DFT results

Formula; Space group; Case; Theory; Remark; Theoretical band gap in the photodiode [eV]
ZrTaN3; R-3; wavelength: 355, thickness: 2000, diameter: 80, bias: 5, gap: HSE06, bands: semilocal, electron mobility: 31.5, hole mobility: 14.5; HSE06, with r2SCAN's spin-orbit correction; with an input set by hand; 2.65
Li3TbP2; P-3m1; -; HSE06, without spin-orbit coupling; 4f levels left out; 0.73
HfTeO5; C2/c; wavelength: 248, thickness: 2000, diameter: 80, bias: 5, gap: HSE06, bands: semilocal, shift: -0.54; HSE06, with r2SCAN's spin-orbit correction and a shift set by hand; with an input set by hand; 3.50